Task: estimate the LDA result for CaF2-type nickel disilicide.
Answer: unit cell volume (Z = 4) 153.7 Å³ and volume per atom 12.81 Å³

Task: estimate the r2SCAN result for cubic germanium monoselenide.
Answer: unit cell volume 177.3 Å³, number of atoms in the cell 8 and volume per atom 22.16 Å³

Task: estimate the HSE06+D3 result for (CH3NH3)2CdI4 (space group Cmce).
Answer: conventional cell volume (Z = 4) 1423 Å³

Task: estimate the r2SCAN+rVV10 result for rock-salt lead(II) telluride (space group Fm$\bar{3}$m).
Answer: conventional cell volume 273.5 Å³ and number of formula units Z 4